[PBEsol] tantalum arsenide (TaAs) (I4_1md): volume of the unit cell = 136.7 Å³, number of formula units Z = 4, volume per atom = 17.09 Å³
[r2SCAN+U] CaFe2O4 (P21): unit cell volume = 390.0 Å³, number of atoms in the cell = 28, volume per atom = 13.93 Å³
[HISS] CrB4 (Pnnm): cell volume V = 70.67 Å³, number of formula units Z = 2, volume per atom = 7.067 Å³
[PBEsol] magnesium germanium phosphide (MgGeP2) (I-42d): conventional cell volume = 351.0 Å³, number of atoms in the cell = 16
[SevenNet-0 (machine-learned potential)] GaAuO3 (C2/c): volume of the unit cell (Z = 4) = 253.0 Å³
[LDA] Cu2SrO2 (I4_1/amd): unit cell volume = 273.1 Å³, number of atoms in the cell = 20
[r2SCAN] OsK3N3 (Cmcm): volume of the unit cell (28 atoms) = 607.0 Å³
[r2SCAN+U] A-site-ordered perovskite Fe4Cu3CeO12: unit-cell volume (Z = 2) = 405.2 Å³, volume per atom = 10.13 Å³
[r2SCAN] GaAl3PNAs2 (Amm2): volume of the conventional unit cell (16 atoms) = 302.3 Å³, volume per atom = 18.89 Å³
[r2SCAN] ZrMo (P4/nmm): volume of the unit cell = 75.92 Å³, number of atoms in the cell = 4
[r2SCAN] Sn2NbVB4O6N4 (P312): cell volume V (18 atoms) = 272.7 Å³
[r2SCAN+D3] Dy2Ba3P4S16 (Pbcn): conventional cell volume (Z = 4) = 2461 Å³
[r2SCAN+U] Al15FeCu8O32 (C2/m): unit cell volume = 1055 Å³, number of formula units Z = 2
[PET-OMAD-S (machine-learned potential)] TaWMo2Si8 (I-4m2): volume of the conventional unit cell (24 atoms) = 325.8 Å³
[r2SCAN] Mo2TaSi6 (I4/mmm): unit-cell volume = 247.1 Å³, number of formula units Z = 2
[r2SCAN+rVV10] Cd2Mg2CsP3 (R-3m): cell volume V (hexagonal axes, Z = 3) = 603.1 Å³
[r2SCAN+U] PuThBa2O6 (C2/m): conventional cell volume (20 atoms) = 352.2 Å³
[r2SCAN+U] FeB2O4 (I-4): unit-cell volume (Z = 2) = 119.3 Å³
[PBEsol] D1a Cu4Ti: unit cell volume = 121.4 Å³, number of atoms in the cell = 10
[PBE] MgZnO2 (P3m1): volume of the conventional unit cell = 49.11 Å³, number of atoms in the cell = 4
[PBE] CaNa2Br4 (Cmmm): cell volume = 448.1 Å³, number of formula units Z = 2
[N12] CsRb3Te2 (P-4m2): cell volume (6 atoms) = 323.7 Å³
[r2SCAN] ZnCdMgTe3 (Cm): volume of the unit cell = 389.3 Å³, number of formula units Z = 2
[r2SCAN] GaAu (P2_13): unit cell volume = 151.9 Å³, number of formula units Z = 4